Calculated properties

LDA predicts that Ga3P2Sb in I-4m2 has a conventional cell volume (12 atoms) of 268.6 Å³.

GFN1-xTB (tight binding) gives WMoS3Se in P3m1, no. 156 (remark: doubtful: it relaxed to a cell whose proportions differ from the given one's by over 8%) a volume of the conventional unit cell of 212.9 Å³ and a number of formula units Z of 2.